Simulation summary

When triclinic Co₂Sn₁₃ (space group P1̄, triclinic) is calculated with r2SCAN meta-GGA, the elastic constant (C24) is 0.3 GPa, the elastic constant (C25) is 9.2 GPa, the elastic constant (C26) is -1.5 GPa, the elastic constant (C34) is -5.2 GPa, the elastic constant (C35) is 10.3 GPa and the elastic constant (C36) is 5.5 GPa.

When CaNiAl6 (space group P4/mmm) is calculated with r2SCAN meta-GGA, the elastic constant (C11) is 145 GPa, the elastic constant (C12) is 32.6 GPa, the elastic constant (C13) is 62.5 GPa, the elastic constant (C33) is 133 GPa, the elastic constant (C44) is 55.1 GPa and the elastic constant (C66) is 49.1 GPa.

When rhombohedral BiNi₂O₆Sc (space group R3, rhombohedral) is calculated with r2SCAN+U, the elastic constant (C11) is 285 GPa, the elastic constant (C12) is 135 GPa, the elastic constant (C13) is 119 GPa, the elastic constant (C33) is 237 GPa, the elastic constant (C44) is 87.9 GPa and the elastic constant (C14) is -4.6 GPa.

We ran r2SCAN+U on monoclinic F₅MnNa₂ (space group P2₁/c, monoclinic) and found that its elastic constant (C11) is 87.4 GPa, its elastic constant (C12) is 29.0 GPa, its elastic constant (C13) is 22.8 GPa, its elastic constant (C22) is 75.9 GPa, its elastic constant (C23) is 21.8 GPa and its elastic constant (C33) is 86.4 GPa.

We ran r2SCAN meta-GGA on Sr2AuZn (space group Amm2) and found that its elastic constant (C44) is 15.2 GPa, its elastic constant (C55) is 17.3 GPa and its elastic constant (C66) is 14.0 GPa.

When tetragonal F₅GaIn₂ (space group P4/mmm, tetragonal) is calculated with r2SCAN meta-GGA, the elastic constant (C11) is 44.8 GPa, the elastic constant (C12) is 6.7 GPa, the elastic constant (C13) is 22.9 GPa, the elastic constant (C33) is 100 GPa, the elastic constant (C44) is 5.5 GPa and the elastic constant (C66) is 4.8 GPa.

We ran r2SCAN meta-GGA on monoclinic AgGa₃Hf₂ (space group Cm, monoclinic) and found that its elastic constant (C44) is 87.8 GPa, its elastic constant (C55) is 56.2 GPa, its elastic constant (C66) is 70.7 GPa, its elastic constant (C15) is -3.4 GPa, its elastic constant (C25) is 2.2 GPa and its elastic constant (C35) is -5.3 GPa.

When monoclinic Ag₅Pd₂Sr₄ (space group P2/m, monoclinic) is calculated with r2SCAN meta-GGA, the elastic constant (C11) is 70.6 GPa, the elastic constant (C12) is 34.3 GPa, the elastic constant (C13) is 28.1 GPa, the elastic constant (C22) is 64.4 GPa, the elastic constant (C23) is 39.0 GPa and the elastic constant (C33) is 63.9 GPa.

When monoclinic MgMoO₄ (space group C2/c, monoclinic) is calculated with r2SCAN+rVV10, the elastic constant (C11) is 228 GPa, the elastic constant (C12) is 34.9 GPa, the elastic constant (C13) is 84.6 GPa, the elastic constant (C22) is 43.7 GPa, the elastic constant (C23) is 19.0 GPa and the elastic constant (C33) is 223 GPa.

We ran r2SCAN meta-GGA on trigonal Al₂Cu₃FeHf₂ (space group P3m1, trigonal) and found that its elastic constant (C11) is 245 GPa, its elastic constant (C12) is 94.0 GPa, its elastic constant (C13) is 86.5 GPa, its elastic constant (C33) is 244 GPa, its elastic constant (C44) is 77.0 GPa and its elastic constant (C14) is 0.8 GPa.

We ran r2SCAN meta-GGA on tetragonal ordered W₀.₅Mo₀.₅Al (space group P4mm, tetragonal) and found that its elastic constant (C11) is 327 GPa, its elastic constant (C12) is 110 GPa, its elastic constant (C13) is 134 GPa, its elastic constant (C33) is 294 GPa, its elastic constant (C44) is 147 GPa and its elastic constant (C66) is 135 GPa.

We ran r2SCAN meta-GGA on orthorhombic AuGa₄PdY₂ (space group Amm2, orthorhombic) and found that its elastic constant (C44) is 47.8 GPa, its elastic constant (C55) is 65.4 GPa and its elastic constant (C66) is 80.7 GPa.